Computed values

[optPBE-vdW] V2ReCuAs2 (Imma): cell volume = 363.6 Å³, number of atoms in the cell = 24
[optB88-vdW] HfTaSiGe (P21/m): cell volume = 137.0 Å³, number of formula units Z = 2
[DFT (PBE)] Au1 In1 Sn2 (P-3m1): cell volume (Z = 1) = 111.7 Å³
[r2SCAN meta-GGA] Ag1 O3 P1 (P21/c): cell volume = 526.0 Å³, number of formula units Z = 8, volume per atom = 13.15 Å³
[GFN1-xTB (tight binding)] Al3GaAs4 (P-43m): cell volume (8 atoms) = 177.8 Å³
[DFT (PBEsol)] As1 Sc1 Se3 (P21/m): cell volume (Z = 2) = 238.2 Å³
[DFT (PBEsol)] Pb3NSb (Pm-3m): cell volume = 126.3 Å³, number of atoms in the cell = 5, volume per atom = 25.25 Å³
[DFT (PBEsol)] C6 Ti1 V2 W3 (P3m1): cell volume = 116.4 Å³, number of atoms in the cell = 12
[PBE+D3(BJ)] Ba2ZnBi2 (Ibam): cell volume = 757.9 Å³, number of formula units Z = 4
[MACE-MPA-0 (machine-learned potential)] In1 Sn1 (C2/m) (remark: doubtful): cell volume (Z = 2) = 109.5 Å³
[HSE06+D3] C12H4F4Cl2Se2 (P-1): cell volume (24 atoms) = 336.6 Å³, volume per atom = 14.03 Å³
[r2SCAN meta-GGA] Y2CoIn6 (Cmmm): cell volume (Z = 2) = 440.5 Å³
[PET-MAD-S 1.6 (machine-learned potential)] Ge1 Li2 Ra1 Se4 (I-42m): cell volume = 438.9 Å³, number of formula units Z = 2, volume per atom = 27.43 Å³
[r2SCAN meta-GGA] Mo1 V4 W5 (P4/mmm): cell volume = 146.9 Å³, number of formula units Z = 1, volume per atom = 14.69 Å³
[DFT (PBEsol)] Y4Se3OF4 (I4mm): cell volume = 408.0 Å³, number of atoms in the cell = 24, volume per atom = 17.00 Å³
[r2SCAN meta-GGA] Cu2 Pd1 Sc2 (I4/mmm): cell volume = 160.8 Å³, number of formula units Z = 2, volume per atom = 16.08 Å³